| Formula | Symmetry | Method | Remark | Result |
|---|---|---|---|---|
| SrLa3Zn4 | P4/mmm, #123 | r²SCAN | - | energy above hull 30 meV/atom; cohesive energy 2.72 eV/atom; states at Fermi level 0.71 per eV per atom; unenhanced Sommerfeld coefficient 13.36 mJ/(mol K²); density 5.87 g/cm³ |
| Ca3Ag(CO3)4 | C2, #5 | r²SCAN | - | energy above hull 43 meV/atom; cohesive energy 5.70 eV/atom; states at Fermi level 0.15 per eV per atom; unenhanced Sommerfeld coefficient 7.0 mJ/(mol K²); density 3.08 g/cm³ |
| RhPdB | Fdd2, #43 | r²SCAN | - | energy above hull 0.0 meV/atom; cohesive energy 5.60 eV/atom; states at Fermi level 0.42 per eV per atom; unenhanced Sommerfeld coefficient 2.94 mJ/(mol K²); density 10.09 g/cm³ |
| TiCoGe2 | Pbam, #55 | r²SCAN | - | energy above hull 32 meV/atom; cohesive energy 4.69 eV/atom; states at Fermi level 0.56 per eV per atom; unenhanced Sommerfeld coefficient 5.32 mJ/(mol K²); density 7.55 g/cm³ |
| Sr2NiCuSb2 | P-6m2, #187 | r2SCAN+rVV10 | - | energy above hull 40 meV/atom; cohesive energy 3.86 eV/atom; states at Fermi level 0.48 per eV per atom; unenhanced Sommerfeld coefficient 6.84 mJ/(mol K²); density 5.91 g/cm³; formation energy with spin-orbit coupling -0.769 eV/atom |
| YZrZn10 | Pmmm, #47 | r²SCAN | - | energy above hull 41 meV/atom; cohesive energy 2.31 eV/atom; states at Fermi level 0.30 per eV per atom; unenhanced Sommerfeld coefficient 8.5 mJ/(mol K²); density 7.24 g/cm³ |
| CuCoS4 | P21/c, #14 | r²SCAN | - | energy above hull 35 meV/atom; cohesive energy 3.72 eV/atom; states at Fermi level 0.33 per eV per atom; unenhanced Sommerfeld coefficient 4.68 mJ/(mol K²); density 4.63 g/cm³ |
| SmNiSb2 | P4/nmm, #129 | r²SCAN | 4f levels left out | energy above hull 48 meV/atom; states at Fermi level 0.57 per eV per atom; unenhanced Sommerfeld coefficient 5.32 mJ/(mol K²); density 8.18 g/cm³; formation energy with spin-orbit coupling -0.796 eV/atom |